r²SCAN+U run on V2IrO6 in P42/mnm finished: conventional cell volume = 182.9 Å³, number of formula units Z = 2
r²SCAN run on CuF3 in R-3c finished: unit-cell volume (hexagonal axes, 24 atoms) = 265.4 Å³
r²SCAN run on TiPb15O17 in Pmm2 finished: conventional cell volume (33 atoms) = 648.4 Å³, volume per atom = 19.65 Å³
PET-OMAD-S (machine-learned potential) run on AlGa2P2Sb in I-4m2 finished: cell volume (Z = 2) = 273.0 Å³
r²SCAN+rVV10 run on Na4RhH4 in I4/m finished: unit cell volume = 239.4 Å³, number of atoms in the cell = 18
r²SCAN+rVV10 run on AuFr4Cl3 in Cmmm finished: volume of the conventional unit cell = 717.6 Å³, number of formula units Z = 2, volume per atom = 44.85 Å³
MACE-MPA-0 (machine-learned potential) run on AlTiN in P31m finished: unit-cell volume (Z = 3) = 103.7 Å³
r²SCAN+D4 run on Ga2ZnSe2S2 in C2 finished: cell volume V (14 atoms) = 308.5 Å³